Cu3AsSe4 in P-43m by LDA → ν_VRH 0.370, polycrystalline longitudinal sound velocity 4.287 km/s, polycrystalline transverse sound velocity 1.946 km/s, Debye characteristic temperature from elastic data 237.7 K [experiment: Cu3AsSe4 (I-42m): longitudinal speed of sound = 3.5 km/s (298 K, ultrasound), transverse speed of sound = 2.1 km/s (298 K, ultrasound); Cu3AsSe4 (sphalerite, F-43m): Debye temperature = 169 K]
Sr2GdWO6 in C2/m, No. 12 by r2SCAN+U → ΔEf -3.09 eV/atom
SrSiO3 in Pm-3m, electrons by r2SCAN+SOC → thermopower at room temperature for a doping level of 1e+18 cm⁻³ -354 μV K⁻¹, thermopower at room temperature for a doping level of 1e+19 cm⁻³ -169 μV K⁻¹, thermopower at room temperature for a doping level of 1e+20 cm⁻³ -48 μV K⁻¹
SrMgCu2Zn2 in P-3m1 by GGA-PBEsol (remark: without LO-TO splitting) → highest optical phonon frequency at Γ 256 cm⁻¹
PbZrO3 in P4mm by r²SCAN → electron DOS effective mass 0.35 m_e, Nc at room temperature 5.2e+18 cm^-3, E_CB2 − E_CB1 1.17 eV, hole effective mass 0.66 m_e, mh* (DOS) 1.1 m_e, valence band effective density of states Nv at room temperature 3e+19 cm^-3
K(NH3)2NH2 in C222_1, No. 20, conduction electrons by HSE06+SOC → (PF/τ)_max (300 K) 2.9 ×10¹⁰ W/(m K² s), (PF/τ)_max (600 K) 8.0 ×10¹⁰ W/(m K² s), (PF/τ)_max (900 K) 14 ×10¹⁰ W/(m K² s)
HfZnAl in Imma, No. 74, (121)-oriented surface by r²SCAN → workfunction 4.07 eV
ZnMoO4 in C2/c, electrons by HSE06+SOC → thermopower at 600 K for a doping level of 1e+18 cm⁻³ -735 μV K⁻¹, thermopower at 600 K for a doping level of 1e+19 cm⁻³ -537 μV K⁻¹, thermopower at 600 K for a doping level of 1e+20 cm⁻³ -339 μV K⁻¹, thermopower at 600 K for a doping level of 1e+21 cm⁻³ -150 μV K⁻¹
rhombohedral perovskite potassium niobate by r²SCAN → static dielectric constant ε0 33.7 [experiment: KNbO3 (Amm2): static permittivity = 700 (293 K, approximate value)]
Sn2PTe in R-3m, No. 166 by r2SCAN+rVV10 → average net Bader charge per Sn atom 0.77 e, average net Bader charge per P atom -0.94 e, average net Bader charge per Te atom -0.60 e
Ti6CoZn in I4/mmm by r²SCAN → ΔEf -0.11 eV/atom
ScHf5C6 in C2/m, No. 12 by r²SCAN → N(EF) 0.23 per eV per atom
Y5In2Si2 in Cmce by r²SCAN → 3p orbital population per Si atom (occupied states) 3.1, band center ε_3p − EF of occupied Si states -2.37 eV
Ta3Nb2Au in P4/mmm, No. 123 by r²SCAN → ħω_p (intraband, unscreened) 5.26 eV, smallest eigenvalue of the unscreened plasma frequency tensor 3.89 eV, energy of the lowest-lying plasmon 20.17 eV, plasmonic quality factor −ε1/ε2 at 633 nm 0.42, solar absorptance αs (opaque) 35 %, visible light transmittance of a 10 nm film 27 %
Pnma AlO2H(100)/P4_2/mnm SnO2(110) stack by r2SCAN+rVV10 → work of separation 0.892 J m-2, shortest nearest-neighbour distance across the interface 1.51 angstrom, interfacial dipole shift -1.37 eV
Sr2CaAl2Ge2 in Immm, No. 71 by r²SCAN → 3p orbital population per Al atom (occupied states) 2.5, band center ε_3p − EF of occupied Al states -2.84 eV, 4s orbital population per Ge atom (occupied states) 1.5, band center ε_4s − EF of occupied Ge states -8.59 eV, 4p orbital population per Ge atom (occupied states) 3.8, band center ε_4p − EF of occupied Ge states -2.23 eV
Ni3FeS4 in P-43m, No. 215 by r²SCAN → local magnetic moment on Ni -0.59 μ_B, local magnetic moment on Fe 2.26 μ_B, local magnetic moment on S -0.07 μ_B
Na2TlTaO4 in I-42m by r²SCAN → electron DOS effective mass 1.7 m_e, Nc at room temperature 5.7e+19 cm^-3, E_CB2 − E_CB1 1.27 eV, hole effective mass 2.5 m_e, mh* (DOS) 7.9 m_e, valence band effective density of states Nv at room temperature 5.6e+20 cm^-3
BeHgS2 in R3m, (11-20) surface, 7.5 Å film by MS-PBEl → surface IP 5.89 eV
C10H8Br2Cl2CuN2 in P2_1/c, No. 14 by r2SCAN+rVV10 → local magnetic moment on N 0.05 μ_B, local magnetic moment on Cu 0.58 μ_B, local magnetic moment on Cl 0.10 μ_B
NaH2AsO4·H2O in P2_1/m, No. 11 by r2SCAN+rVV10 → hole eff. mass (6° from [10−1]) 3.6 m_e, hole effective mass along the b axis 16 m_e, hole effective mass along [101] 35 m_e
SrAg4Sb2 in R-3m, neutral Sb vacancy, Sb-rich by r²SCAN (remark: ends as Ag on Sb's site beside a vacancy of Ag) → energy of formation 1.46 eV
BeCdGe2As4 in I-4, (100) surface by r²SCAN → surface energy σ 0.61 J m-2
HoTiFe8Co3 in Imm2, No. 44, (011)-oriented surface by r²SCAN → surface energy σ 2.18 J m-2